Calculations on LaNiPt4 (Cmmm) with DFT (r2SCAN) yield a total spin moment of 1.04 μB per formula unit.
Calculations on Li4Co3Mn(PO4)4 (Pm) with r2SCAN+U yield a total spin moment of 2.00 μB per formula unit.
With PBE+U, we obtain for BaMn2Sb2O8 (R-3) a total spin moment of 0.00 μB per formula unit.
With DFT (r2SCAN), we obtain for lanthanum niobate (Cmc2<sub>1</sub>) a total spin moment of 0.00 μB per formula unit.
With DFT (PBE), we obtain for YMnAs<sub>2</sub> (P4/nmm) (remark: another spin order may be lower) a total spin moment of 1.86 μB per formula unit.
With AM05+U, we obtain for GdIn (R-3m) (remark: another spin order may be lower) a total spin moment of 7.19 μB per formula unit.
Calculations on vaterite calcium carbonate (Cc model) with DFT (r2SCAN) yield a total spin moment of 0.00 μB per formula unit.
With optB88-vdW, we obtain for SnAsBr (P-3m1) a total spin moment of 0.00 μB per formula unit.
Calculations on ZnMoO4 (P2/c) with r2SCAN+U yield a total spin moment of 0.00 μB per formula unit.
With r2SCAN+U, we obtain for Mg<sub>2</sub>Sn<sub>3</sub>O<sub>8</sub> (P6<sub>3</sub>mc) a total spin moment of 0.00 μB per formula unit.
With DFT (r2SCAN), we obtain for RbFeAl<sub>2</sub>F<sub>9</sub> (Cmmm) a total spin moment of 0.00 μB per formula unit.
Calculations on Ca<sub>2</sub>FeO<sub>4</sub> (Cmce) with DFT (r2SCAN) (remark: the magnetic order is undecided) yield a total spin moment of 3.73 μB per formula unit.